* rhombohedral Co3RuY2 (R-3m): vdW-DF net moment 2.74 μB/formula unit
* trigonal SnTi2S6 (P-31m): rev-vdW-DF2 net moment 0.00 μB/formula unit
* Co2PdPtNi8 (C2/m): PBEsol (remark: doubtful: it relaxed to a cell whose proportions differ from the given one's by over 8%; another spin order may be lower) net moment 9.60 μB/formula unit
* cubic AlNi2O4 (Fd-3m): r²SCAN (remark: the magnetic order is undecided) net moment 3.00 μB/formula unit